Simulation summary

HSE06 run on rhombohedral FeTi3Sb2(PO4)6 in R3 finished: computed Eg^dir = 1.84 eV, computed fundamental gap including spin–orbit effects = 1.83 eV